1. Zn<sub>5</sub>Te<sub>4</sub>Se (space group P3m1): r2SCAN + SOC (remark: The undoped crystal's own electrons and holes change the coefficient by 10 μV/K or more up to 10¹⁸ per cm³ at 900 K, and the second set's often at heavier doping and lower temperature too. Those values hang on the gap, and on giving electrons and holes the same relaxation time. r2SCAN usually makes a gap too narrow. HSE06 gives these bands a gap of 1.22 eV) intrinsic Seebeck coefficient along the a axis at 600 K -221 uV/K, intrinsic Seebeck coefficient along the a axis at 900 K -187 uV/K
2. BeGeAsP (space group Cc): HSE06 + SOC thermoelectric power of the undoped crystal along its lowest-resistivity direction at 900 K 138 uV/K, Seebeck coefficient S of the undoped material at 900 K along the axis of second-highest conductivity -56 uV/K, intrinsic thermopower along the third most conductive direction at 900 K 84 uV/K
3. Bi<sub>3</sub>In<sub>5</sub>S<sub>12</sub> (space group C2/m): r2SCAN + SOC intrinsic Seebeck coefficient at 900 K -556 uV/K
4. SiAsS (space group P-1): r2SCAN + SOC intrinsic Seebeck coefficient at 900 K -209 uV/K